r2SCAN run on tetragonal SrCa2Cd2 in P4/mbm, No. 127 finished: M_tot = 0.00 μB per formula unit
r2SCAN run on orthorhombic NiZn2Ga2 in Fmmm, No. 69 finished: magnetic moment per formula unit = 0.00 μB
r2SCAN run on ilmenite KSbO3 finished: net moment = 0.00 μB/formula unit
r2SCAN+rVV10 run on monoclinic PdCrSe4 in P2/m, No. 10 (remark: another spin order may be lower) finished: M_tot per f.u. = 2.62 Bohr magnetons
r2SCAN+rVV10 run on hexagonal Te2SO3 in P-6m2, No. 187 (remark: the magnetic order is undecided) finished: magnetic moment = 0.28 μB/formula unit
r2SCAN run on monoclinic AgAsP3Br in P2_1, No. 4 finished: net moment per formula unit = 0.00 μB
r2SCAN run on trigonal MgW3O9 in P-3m1, No. 164 finished: total magnetic moment per formula unit = 0.00 μB
PBE+U run on orthorhombic AgNiHfF7 in Cmcm, No. 63 (remark: another spin order may be lower) finished: magnetic moment = 2.0 μB per formula unit
LDA run on cubic BeAl2O4 in Fd-3m, No. 227 finished: M_tot = 0.00 μB per formula unit
PBEsol run on CoCu3 in Cmmm (remark: another spin order may be lower) finished: magnetic moment per formula unit = 1.43 μB
HSE06 run on Mn3Mg3Se2Te4 in Cm (remark: another spin order may be lower) finished: magnetic moment = 15.0 μB/formula unit
r2SCAN run on tetragonal Ru2Ir3Be in P4/mmm, No. 123 finished: magnetic moment = 0.00 μB/formula unit